Calculated properties

Q: What does r2SCAN meta-GGA give for LiYRh4 intermetallic (F-43m, no. 216)?
A: The V/N is 16.5 Å³/atom.

Task: estimate the r2SCAN meta-GGA result for the cesium silver lead chloride Cs2AgPbCl5 (Ima2, no. 46).
Answer: magnetic moment per atom 0.00 Bohr magnetons per atom